Li2BaGeO4 (I-42m, no. 121), (100) face, film thickness 5.4 Å / HSE06 / mean nearest-neighbour distance: 1.896 Å / distance between the top and bottom atomic planes of the slab: 4.370 Å / minimum nearest-neighbour distance: 1.740 Å
RuP3O9 (P21/c, no. 14) / r²SCAN / total magnetic moment per atom: 0.08 Bohr magnetons per atom
K2CaZr(C2O4)4·8H2O (I-4, no. 82) / r²SCAN+rVV10 / elastic stiffness C11: 86.2 GPa / elastic stiffness C12: 18.5 GPa / elastic stiffness C13: 16.8 GPa / elastic stiffness C33: 41.0 GPa / elastic stiffness C44: 12.1 GPa / elastic stiffness C66: -0.2 GPa
stannite Cu2ZnGeS4 (I-42m) / r²SCAN / % change in a per 1% change in cell volume: 0.33 / relative change in cell parameter c (%) for a relative volume change of 1%: 0.34
Ni2AsTe2 (P63/mmc, no. 194) / r²SCAN+rVV10 / volume per atom: 19.9 A^3/atom
Mg6ZnGa (Amm2, no. 38) / r²SCAN / ε2^inter(0.5 eV): 166 / ε2^inter(0.75 eV): 109 / ε2^inter(1 eV): 76 / ε2^inter(1.25 eV): 58 / ε2^inter(1.5 eV): 36 / ε2^inter(2 eV): 17
Mn5Co3 (Cmmm) / r²SCAN / mean formation energy of a set of vacancies: 2.10 eV
Na2UF6 (Immm, no. 71) / r²SCAN+U / root-mean-square displacement of Na along one axis at 0 K: 0.069 Å / root-mean-square displacement of U along one axis at 0 K: 0.029 Å / root-mean-square displacement of F along one axis at 0 K: 0.067 Å
CaMgBiCl (R-3m, no. 166) / rVV10 (remark: without LO-TO splitting) / top zone-centre optical mode: 240 cm⁻¹
CrPt3 (Pmmn, no. 59) / PBEsol+DMFT (remark: not the ground state) / highest long-lived on-site d-electron moment in the paramagnetic (PM) phase: 2.685 μB / largest instantaneous d-shell magnetic moment: 3.202 μB
TaMoS3Te (P3m1), -1% biaxial strain in the (0001) plane / rVV10 / volume per atom: 20.8 A^3/atom
ScRhCuZn (I-4m2, no. 119) / r²SCAN / bare intraband plasma frequency ħω_p: 4.79 eV / lowest principal unscreened plasma frequency: 3.50 eV / energy of the lowest plasmon mode: 13.21 eV / solar absorptance of an opaque sample: 42 % / fraction of daylight transmitted by a 10-nm-thick film: 25 % / width of the hyperbolic frequency range: 0.00 eV
HfMn (C2/m, no. 12) / r²SCAN / formation energy per atom: -0.09 eV atom⁻¹
TaRhAu2 (Pmma, no. 51) / r²SCAN / average interband dielectric loss factor ε″ over the 800–2500 nm band: 39
Mg2CdTeSe2 (Cmc21, no. 36), conduction-band electrons / HSE06+SOC / Seebeck coefficient S at T = 600 K and doping concentration 1e+18 cm⁻³: -366 uV/K / Seebeck coefficient S at T = 600 K and doping concentration 1e+19 cm⁻³: -180 uV/K / Seebeck coefficient S at T = 600 K and doping concentration 1e+20 cm⁻³: -55 uV/K
HfZrS2Te2, Hf_Te^0 (next to 1 Hf and 2 Zr) in a sheet, 36-atom supercell / r²SCAN (remark: doubtful) / electron work function: 4.55 eV
CaBi2HfO6 (R3, no. 146), ε_biax = -2.4% in the (0001) plane / HSE06 / εzz (z normal to the (0001) plane): 1.100 %
La2PtAs (Cmcm, no. 63), (010) face, film thickness 11.8 Å / r²SCAN / electron work function: 3.42 eV
CsIrTe2 (R3m) / HSE06 / calculated Eg: 1.63 eV
rutile HfO2 (P42/mnm) / PBEsol / maximum phonon frequency at Γ (simulation cell): 798.7 cm⁻¹
ZnVO(SeO3)2 (P21/c, no. 14) / HSE06 / calculated Eg: 3.46 eV
Ag3Ge5P6 (I-43m, no. 217) / r²SCAN / elastic stiffness C11: 110 GPa / elastic stiffness C12: 55.3 GPa / elastic stiffness C44: 53.1 GPa
MgHg2Cd2Se5 (I-4m2) / HSE06+SOC / undoped Seebeck coefficient at 600 K in the density-of-states scattering model: -716 uV/K / undoped Seebeck coefficient at 900 K in the density-of-states scattering model: -470 uV/K
Y3Pd2Ag (P4/mmm, no. 123) / r²SCAN / width of the hyperbolic frequency range: 0.00 eV / average interband dielectric loss factor ε″ over the 800–2500 nm band: 16